Computed values

Tl3BiCl6 (P4_2/m, #84), electrons as charge carriers | r2SCAN+SOC | 300 K Seebeck coefficient when doped to 1e+18 carriers per cubic centimeter -464 μV K⁻¹ | 300 K Seebeck coefficient when doped to 1e+19 carriers per cubic centimeter -275 μV K⁻¹ | 300 K Seebeck coefficient when doped to 1e+20 carriers per cubic centimeter -132 μV K⁻¹ | 300 K Seebeck coefficient when doped to 1e+21 carriers per cubic centimeter -19 μV K⁻¹
In(SeO3)(OH) (P-1, #2), H monovacancy (V_H), crystallographic site 2i, (x, y, z) = (0.16, 0.24, 0.39) | r2SCAN with HSE06 band edges | no. of unpaired e⁻ (charge +2) 1 | no. of unpaired e⁻ (charge +1) 0.00 | no. of unpaired e⁻ (charge 0) 1 | no. of unpaired e⁻ (charge -1) 0.00
BaSr3Sn2 (Pmc2_1, #26) | r2SCAN meta-GGA | main component Vzz of the EFG tensor at Ba 5.96 ×10²¹ V/m² | asymmetry parameter of the electric field gradient at Ba 0.32 | magnitude of the Ba quadrupole coupling constant 34.0 MHz | Ba NQR frequency ν_NQR (highest line) 17.3 MHz
AuCu2Zn (I-4m2) | TM | enthalpy of formation -0.12 eV/atom
InS (P63/mmc) | AMSET without the carriers' screening of phonons (r2SCAN's bands fitted to HSE06's, with spin-orbit coupling) | hole mobility at 600 K (AMSET) 25 cm²/Vs | peak thermoelectric power factor (PF) for holes calculated with AMSET at 600 K 6.9 μW/(cm K²) | AMSET-predicted Seebeck coefficient α at nh = 10¹⁹ cm⁻³ and T = 600 K 352 μV K⁻¹ | peak p-type ZT at 600 K with an assumed lattice thermal conductivity 0.34 | μh (AMSET, 600 K, second-best axis) 7 cm²/Vs | hole POP scattering rate at 600 K (undoped crystal) 139.1 per ps
Ge5SSe3Te (R3m, #160) | r2SCAN meta-GGA | frequency of the lowest Γ-point optical mode (negative values denote imaginary frequencies) 34.93 1/cm | average lattice thermal conductivity at 300 K 1.407 W m⁻¹ K⁻¹ | κ_lat ⊥ c at 300 K 1.783 W m⁻¹ K⁻¹ | κph ∥ c at 300 K 0.657 W m⁻¹ K⁻¹ | Tr(κL)/3 at 300 K with zero isotopic mass variance 1.418 W m⁻¹ K⁻¹
La2SnS5 (Pbam), Sb on Sn's site | r2SCAN with HSE06 band edges | zero-phonon line for hole capture in charge state 0 0.40 eV | reorganisation energy λ for hole capture by a centre of charge 0 0.27 eV | average phonon energy for hole capture in charge state 0 24 meV | lower-bound Huang-Rhys factor for capture of a hole by the defect with charge 0 11.1 | classical activation barrier to radiationless hole capture at a centre of charge 0 0.02 eV
TlBaPS4 (P2_1/m, #11) | r2SCAN+rVV10 | main component Vzz of the EFG tensor at P 1.34 ×10²¹ V/m² | asymmetry parameter of the electric field gradient at P 0.65